Simulation summary

According to r²SCAN, Al2Pt in #123 has a volume of the conventional unit cell of 52.33 Å³, a number of atoms in the cell of 3 and a volume per atom of 17.44 Å³.
According to r²SCAN, Nd14Cu2P6S7 in #194 has a cell volume V of 1411 Å³ and a number of formula units Z of 2.
According to GGA-PBE, tetragonal Sr2ZnMoO6 has a unit cell volume of 255.4 Å³ and a number of formula units Z of 2.
According to PET-OMat-S (machine-learned potential), ordered Hf0.4Ti0.6N in #166 has a unit cell volume (hexagonal axes, 30 atoms) of 315.3 Å³.
At the PET-OMat-S (machine-learned potential) level, L10 VPt shows a unit cell volume of 28.51 Å³ and a number of atoms in the cell of 2.
According to r²SCAN, Ca4Se3 in #166 has a unit cell volume (hexagonal axes) of 609.0 Å³ and a number of formula units Z of 3.
According to HSE, MgYPtGe2 in #119 has a unit cell volume (10 atoms) of 186.2 Å³.
According to PET-OMat-S (machine-learned potential), La2MgIn9 in #164 has a unit cell volume (12 atoms) of 323.1 Å³.
At the r²SCAN level, Ca3IrN3 in #63 shows a unit cell volume (28 atoms) of 435.1 Å³.
At the r2SCAN+rVV10 level, In4Se3S2 in #12 shows a unit-cell volume (Z = 2) of 438.3 Å³.
At the vdW-DF3-opt2 level, γ′-Ni3Al in #221 shows a volume of the conventional unit cell (Z = 1) of 44.40 Å³.
At the GGA-PBE level, NiBr2 in #166 shows a unit-cell volume (hexagonal axes, Z = 3) of 249.8 Å³.
According to r2SCAN+rVV10, Re2SCl8 in C2/m has a volume of the unit cell of 590.5 Å³ and a number of formula units Z of 2.
At the PET-OMat-S+D3(BJ) (machine-learned potential) level, K4BaSnSe2Te2 in #6 shows a unit cell volume (10 atoms) of 432.7 Å³ and a volume per atom of 43.27 Å³.
At the r2SCAN-L level, BeSe2 in #58 shows a cell volume V of 107.4 Å³, a number of formula units Z of 2 and a volume per atom of 17.91 Å³.
According to GGA-PBEsol, LaWAs3 in R-3c has a unit-cell volume (hexagonal axes) of 666.0 Å³ and a number of formula units Z of 6.
According to GGA-PBE, HfTaMn4 in #194 has a volume of the unit cell (24 atoms) of 324.0 Å³.
At the DFT-LDA level, TlSe-type InGaSe2 in I4/mcm shows a volume of the conventional unit cell (16 atoms) of 381.4 Å³.
According to EAM (force field), Ag in #225 has a unit cell volume of 68.42 Å³, a number of atoms in the cell of 4 and a volume per atom of 17.10 Å³.
At the r²SCAN level, MnVSe2 in #58 shows a unit cell volume (8 atoms) of 153.4 Å³.
At the PBE+D3+SOC level, zinc blende AlP shows a unit cell volume of 166.0 Å³ and a number of formula units Z of 4.
At the r²SCAN level, Mn2FePt in #123 shows a volume of the unit cell (4 atoms) of 54.44 Å³ and a volume per atom of 13.61 Å³.
At the PET-OMat-S (machine-learned potential) level, ordered Ga0.5Al0.5Sb in #156 shows a conventional cell volume (12 atoms) of 361.8 Å³ and a volume per atom of 30.15 Å³.
At the r²SCAN level, Mg2W3O8 in #198 shows a unit cell volume of 614.1 Å³ and a number of formula units Z of 4.